formula & space group & system & theory & remark & result & lab value \\
\hline
CdSe (cadmium(II) selenide) & P6_3/m, No. 176 & - & r²SCAN+rVV10 & - & electron density of states mass 0.15 m_e; effective density of conduction states at 300 K 1.5e+18 per cm³; distance to the next conduction band 1.66 eV; hole mass 0.62 m_e; hole density of states mass 0.93 m_e; effective density of valence states at 300 K 2.2e+19 per cm³ & CdSe (P63mc): hole mass = 0.6 m_e \\
ScGeTaO6 & P4_2nm, No. 102 & neutral missing O atom, site 4c at 0.2 0.2 0.18, O-rich & DFT-r2SCAN & - & unrelaxed formation energy 6.17 eV; change of net moment 0.0 μB & - \\
BaAgNbS4 & P21/m & holes & r²SCAN + SOC & - & highest power factor over relaxation time (300 K) 11 ×10¹⁰ W/(m K² s); highest power factor over relaxation time (600 K) 26 ×10¹⁰ W/(m K² s); highest power factor over relaxation time (900 K) 33 ×10¹⁰ W/(m K² s) & - \\
Sc2Ir3Al & P6_3/mmc, No. 194 & - & DFT-r2SCAN & - & quadrupole coupling size (Al) 10.4 MHz; highest NQR line (Al) 3.13 MHz & - \\
cubic spinel cadmium indium oxide & - & at 12 GPa & DD-r²SCANH & - & theoretical band gap 3.58 eV & - \\
CdHfO3 & R-3 & - & HSE06+D3 & - & net magnetic moment 0.00 μB per atom & - \\
(0001) Bi4GeTe7 surface & P-3m1, No. 164 & outermost layer Te, subsurface Bi, Te and Ge, from the bulk band edges & r²SCAN+rVV10 & - & surface ionization energy 5.08 eV & - \\
(110) SiPF7 surface & Pmn2_1, No. 31 & - & r²SCAN+rVV10 & - & surface energy 0.11 J/m² & - \\
LaN2 & C2/c, No. 15 & - & DFT-r2SCAN & - & density of states within about 0.2 eV of the Fermi level 0.497 states/eV per atom; Drude plasma energy (mean over directions) 4.923 eV; resistivity times mean free path, ρλ (mean over directions) 11.16 10⁻¹⁶ Ω m² & - \\
Mg3RhAu2Ga3 & P-62m, No. 189 & - & DFT-r2SCAN & - & formation energy -0.53 eV per atom & - \\
TlBaSrYCu2O7 & Pm, No. 6 & - & DFT-r2SCAN & - & formation energy -2.09 eV per atom & - \\
Sr2GeSe2S2 & P2_1/m, No. 11 & - & r²SCAN+rVV10 & - & electrons per atom (filled shells, Ge 4s) 1.2; band centre from the valence band top (filled shells, Ge 4s) -9.99 eV; electrons per atom (filled shells, Ge 4p) 2.3; electrons per atom (filled shells, Se 4p) 4.9; band centre from the valence band top (filled shells, Se 4p) -1.78 eV; electrons per atom (filled shells, S 3p) 5.0 & - \\
Ba8Au3N & C222, No. 21 & - & DFT-r2SCAN & - & shear modulus 7.4 GPa; Young's modulus 19.1 GPa; Poisson ratio 0.28; density 5.14 g/cm³; hydrostatic bulk modulus 14.1 GPa; universal anisotropy index 0.38 & - \\
Zr3Nb2N5 & C2/m & - & PET-OMat-S (machine-learned potential) & - & bulk modulus 254 GPa & - \\
IrIn3F & Cmmm, No. 65 & - & DFT-HSE06 & - & theoretical band gap with spin-orbit coupling 0.00 eV & - \\
Sn4Sb3Se & Cmmm, No. 65 & - & r²SCAN+rVV10 & - & resistivity times mean free path along worst axis 14.7 ×10⁻¹⁶ Ω m² & - \\
Ba3P4 & Fdd2, No. 43 & - & HSE06 + SOC & - & undoped conductivity over relaxation time (a, 600 K) 0.00013 ×10¹⁸ per Ω m s; undoped conductivity over relaxation time (a, 900 K) 0.0085 ×10¹⁸ per Ω m s; undoped conductivity over relaxation time (b, 600 K) 0.00012 ×10¹⁸ per Ω m s; undoped conductivity over relaxation time (b, 900 K) 0.0093 ×10¹⁸ per Ω m s; undoped conductivity over relaxation time (c, 600 K) 0.00010 ×10¹⁸ per Ω m s; undoped conductivity over relaxation time (c, 900 K) 0.0081 ×10¹⁸ per Ω m s & - \\
Sn2SeS3 & Pm, No. 6 & valence-band holes & r²SCAN + SOC & The undoped crystal's own electrons and holes change the coefficient by 10 μV/K or more up to 10¹⁸ per cm³ at 900 K, and the second set's often at heavier doping and lower temperature too. Those values hang on the gap, and on giving electrons and holes the same relaxation time. r2SCAN usually makes a gap too narrow. HSE06 gives these bands a gap of 1.75 eV & Seebeck coefficient at 300 K (doping 1e+18 per cm³) 562 μV/K; Seebeck coefficient at 300 K (doping 1e+19 per cm³) 364 μV/K; Seebeck coefficient at 300 K (doping 1e+20 per cm³) 176 μV/K; Seebeck coefficient at 300 K (doping 1e+21 per cm³) 61 μV/K & - \\
1L-Mo0.5W0.5Te2/1L-tungsten disulfide & - & - & r²SCAN+rVV10 with HSE06 band edges & - & electron barrier from the lower sheet into the upper 0.151 eV & - \\
In4SeS3 & Pmn21 & Cd on In's site & r²SCAN+rVV10, against HSE06's band edges & - & defect's deepest level, from the nearer band edge 0.29 eV; defect's donor level, below the conduction-band bottom 0.29 eV; dopant acceptor level above the valence-band top 1.20 eV & - \\
m-gallium monotelluride & - & Sb replacing Te, site 4i at 0.34 0 0.32, in the growth that favours it most & r²SCAN+rVV10 with HSE06 band edges & - & formation energy with Fermi level at valence band top (charge 0) 0.93 eV; formation energy with Fermi level at valence band top (charge -1) 1.02 eV & - \\
V2CoPtH & P4/mmm, No. 123 & - & DFT-r2SCAN & - & electrons per atom (filled shells, H 1s) 1.2; band centre from the Fermi level (filled shells, H 1s) -8.20 eV & - \\
InGaZnO4 (indium gallium zinc oxide) & P2/m, No. 10 & H-N pair (H_{i}–N_{O}), an ordered alloy & DFT-HSE06 & N_O–H_i(+5) may not be converged; N_O(+4) may not be converged & binding energy (positive if they attract) (N_O(+4) + H_i(+1) → N_O–H_i(+5)) -1.47 eV & - \\
Fe2PdO5 & C2/c, No. 15 & - & r²SCAN+U shifted to the HSE06 gap & - & refractive index at long wavelengths 2.72; electronic permittivity 7.38; refractive index at 589 nm 3.10; birefringence at long wavelengths 0.190; birefringence at 589 nm 0.336; onset of direct absorption at 1 per μm 2.10 eV & - \\